Computed values

molybdenum dinitride (P6₃/mmc, No. 194) was studied in r²SCAN, where its highest infrared-active longitudinal optical mode frequency equals 774 1/cm.
Sr₂SiTe₂Se₂ (P2₁/m, No. 11) was studied in r2SCAN and r2SCAN+rVV10, where its highest infrared-active longitudinal optical mode frequency equals 419 1/cm.
Within r²SCAN, ordered Hg₀.₅Zn₀.₅S (I4̄2d, No. 122) is found to have a highest infrared-active longitudinal optical mode frequency of 330 1/cm.
Within r2SCAN and r2SCAN+rVV10, C₄H₁₂BKO₁₂Sr (P1, No. 1) is found to have a highest infrared-active longitudinal optical mode frequency of 3762 1/cm.
nickel chromite (Ima2, No. 46) was studied in r2SCAN+U and HSE06, where its highest infrared-active longitudinal optical mode frequency equals 722 1/cm.
InGeNbO₆ (P4₂nm, No. 102) was studied in r²SCAN, where its highest infrared-active longitudinal optical mode frequency equals 814 1/cm.
rock-salt lead telluride (Fm3̄m, No. 225) was studied in r2SCAN and r2SCAN+rVV10, where its highest infrared-active longitudinal optical mode frequency equals 119 1/cm. When PbTe (Fm-3m) is measured, the zone-centre LO phonon is 110 cm⁻¹.
Within r²SCAN, Li5TaO5 (C2/c) is found to have a highest infrared-active longitudinal optical mode frequency of 845 1/cm.
Within r²SCAN, SrAlO(BO₃) (Pccn, No. 56) is found to have a highest infrared-active longitudinal optical mode frequency of 1411 1/cm.
scandium tantalate (P2₁/c, No. 14) was studied in r²SCAN, where its highest infrared-active longitudinal optical mode frequency equals 785 1/cm.
Within r²SCAN, zinc-blende beryllium selenide (F4̄3m, No. 216) is found to have a highest infrared-active longitudinal optical mode frequency of 574 1/cm.
Al₃RhS₆ (R3̄, No. 148) was studied in r²SCAN, where its highest infrared-active longitudinal optical mode frequency equals 438 1/cm.
Gd3CdAlS7 (P63) was studied in r2SCAN and HSE06, where its highest infrared-active longitudinal optical mode frequency equals 479 1/cm.
Nb2O5 (P212121) was studied in r²SCAN, where its highest infrared-active longitudinal optical mode frequency equals 968 1/cm.
Within PBEsol+U, Sr₄TiRuO₈ (Cmmm, No. 65) is found to have a highest infrared-active longitudinal optical mode frequency of 747 1/cm.
Within r2SCAN and HSE06, InRuO4 (P2/c) is found to have a highest infrared-active longitudinal optical mode frequency of 766 1/cm.